RbBr2Cl (space group R3m) by DFT (r2SCAN) => density 3.52 g/cm³, energy above competing phases 29 meV/atom, cohesive energy 2.30 eV/atom
rubidium palladium sulfide Rb4PdS (space group I4_1/amd) by r2SCAN+rVV10 => volume 40 Å³/atom
K2MgB3P5 (space group P2_1) by r2SCAN+rVV10 => formation energy -0.5 eV/atom
Ta2NbGe3 (space group P-3m1) by DFT (r2SCAN) => volume 18 Å³/atom
Tl2GeF6 (space group P-3m1) by r2SCAN+rVV10 => density 7.18 g/cm³, energy above competing phases -62 meV/atom, cohesive energy 4.06 eV/atom
ScTiNCl2 (space group P3m1) by r2SCAN+rVV10 => magnetic moment 0.0 μB/atom
Y-Mg-Al compound Y2MgAl3 (space group R-3m) by DFT (r2SCAN) => density 3.67 g/cm³, energy above competing phases 29 meV/atom, cohesive energy 3.90 eV/atom, states at Fermi level 0.63 per eV per atom
KBS2 (space group R-3c) by r2SCAN+rVV10 => formation energy -1.0 eV/atom
lithium strontium nickel nitride Li2SrNi2N2 (space group Cmmm) by r2SCAN+rVV10 => spin polarisation of the current, negative for the minority spin 0.0 %, root-mean-square Fermi velocity 5.63 10⁵ m/s, lowest plasma frequency of any direction 1.44 eV, resistivity times mean free path 12.5 10⁻¹⁶ Ω m², resistivity times mean free path, along the best axis 4.5 10⁻¹⁶ Ω m², resistivity times mean free path, along the worst axis 140.4 10⁻¹⁶ Ω m²
B1 CaO by DFT-PBEsol => bulk modulus 116 GPa [measured: bulk modulus = 117 GPa (rock salt, 298 K, adiabatic, pulse ultrasonics)]
Sc-Rh-Sn compound Sc2Rh3Sn3 (space group P6_3/mcm) by DFT-PBE => magnetic moment 0.0 μB/atom
tetragonal ZrO2 by DFT (r2SCAN) => Fröhlich coupling α of the electrons 2.49, binding of the electrons' large polaron 175.2 meV, electronic permittivity behind the polarons 5.07, static permittivity behind the polarons 55.9, mean energy of the longitudinal polar phonons 68 meV
sodium niobium molybdenum oxide NaNbMoO6 (space group Cm) by optB86b-vdW => density 4.15 g/cm³, energy above competing phases 37 meV/atom
TiOF (space group P4/mmm) by r2SCAN+rVV10 (remark: the magnetic order is undecided) => magnetic moment 0.0 μB/atom
strontium protactinium oxide SrPa2O6 (space group P-3m1) by DFT (r2SCAN) => computed least direct gap 3.70 eV
La4C2Cl5 (space group Immm) by r2SCAN+rVV10 => formation energy -2.0 eV/atom